Simulation summary

r²SCAN run on Pu5Si3 in I4/mcm, No. 140 finished: total spin mag. moment incl. SO coupling = 28.14 μB per formula unit
r2SCAN+U run on Pu3TlK4O12 in I4/m, No. 87 finished: total spin mag. moment incl. SO coupling = 4.69 μB per formula unit